Formula, Symmetry, Theory, Remark, Result
Na₂AgTiCl₆, "P3̄1c, No. 163", DFT-r2SCAN, the magnetic order is undecided, magnetic moment 1.0 μB per formula unit
LiHgI₃, "Cmc2₁, No. 36", HSE06+D3, -, net magnetic moment 0.00 μB/formula unit
RuFeP₆O₁₈, "P1̄, No. 2", DFT-r2SCAN, another spin order may be lower, net moment 3.95 μB/formula unit
TlBiSe₂, "R3̄m, No. 166", r2SCAN+rVV10, -, total magnetic moment 0.00 μB/formula unit
La2AuI2, R-3m, r2SCAN+rVV10, -, total spin moment per formula unit 0.8 μB
La₂FeAlO₆, "P4/mmm, No. 123", TPSS, doubtful; another spin order may be lower, total spin moment 2.39 μB/formula unit
Pb₃Mn₂O₆, "R3̄c, No. 167", DFT-r2SCAN, another spin order may be lower, total magnetic moment 2.00 μB per formula unit
RaGe2Br6, R3, r2SCAN+rVV10, -, total spin moment 0.00 μB per formula unit
AlB, "R3m, No. 160", DFT-r2SCAN, -, net moment per formula unit 0.00 μB
Th3Ru, Cmcm, DFT-r2SCAN, -, total magnetization per formula unit 0.00 Bohr magnetons
Ba₂MgBr₆, "Fm3̄m, No. 225", DFT-PBE, -, total magnetization per formula unit 0.00 Bohr magnetons
CdZn₃Ga₄Sb₄Te₄, "Pm, No. 6", r2SCAN+rVV10, -, total spin moment 0.00 μB per formula unit
Mg2InPN4, Pc, HSE06+D3, -, net magnetic moment 0.00 μB per formula unit
SnVPtS₆, "Cm, No. 8", rev-vdW-DF2, another spin order may be lower, magnetic moment 1.00 μB per formula unit
Zr7W2Ge2C8, P63/mmc, DFT-r2SCAN, -, magnetic moment 0.00 μB per formula unit
FeGeOsO₆, "P312, No. 149", r2SCAN+U, -, net magnetic moment 2.00 μB per formula unit
Ar2LuInF6, Fm-3m, DFT-r2SCAN, -, magnetic moment 0.00 μB per formula unit
WVSe3Te, P3m1, DFT-r2SCAN, another spin order may be lower, total magnetic moment 0.98 μB/formula unit
Sc₂H, "Pna2₁, No. 33", DFT-r2SCAN, -, net magnetic moment 0.29 μB per formula unit
LuMg₂Zn₄, "I4/mmm, No. 139", DFT-PBE, -, total spin moment per formula unit 0.00 μB
GdZnTl, "P6₃/mmc, No. 194", DFT-r2SCAN, -, net moment per formula unit 7.50 μB
FeAsO4, Pmn21, PBEsol+U, not the ground state, total spin moment 5.00 μB/formula unit
Cu₃Fe₂AlO₆, "C2/m, No. 12", DFT-r2SCAN, -, total magnetic moment 0.00 μB per formula unit
MnPt₃, "P6₃/mmc, No. 194", DFT-r2SCAN, -, total spin moment per formula unit 4.72 μB
RbBiRh₂O₆, "R3̄, No. 148", DFT-r2SCAN, -, total spin moment per formula unit 0.00 μB
Ti₃In₂, "R3̄m, No. 166", DFT-r2SCAN, the magnetic order is undecided, magnetic moment 0.00 μB/formula unit
Ca3Zn, Cmcm, DFT-r2SCAN, -, net moment per formula unit 0.2 μB
elpasolite Rb2NaAlF6, Fm-3m, r2SCAN+rVV10, -, magnetic moment 0.00 μB per formula unit
Sr₂CaRuO₆, "I4/m, No. 87", r2SCAN+D3(BJ)-ATM, other calculations of this phase find no net moment, total magnetic moment 2.0 μB/formula unit
Sr₂FeCuP₂, "P6̄m2, No. 187", DFT-HSE06, not the ground state, net magnetic moment 3.23 μB/formula unit
CoPdCu₆, "Fm3̄m, No. 225", DFT-r2SCAN, -, net magnetic moment 0.00 μB/formula unit
LuNi₃Al₉, "R32, No. 155", DFT-PBE, -, total spin moment 0.00 μB per formula unit